According to PBEsol, MnCo3Ga4 (P4/mmm) has a total spin moment of 2.43 μB/formula unit.
According to PBEsol, DyScRhAg (F-43m) (remark: 4f moments left out) has a total magnetic moment of 0.00 μB/formula unit.